DFT-LDA gives L12-ordered CoPt3 a net moment m per formula unit of 2.58 μ_B.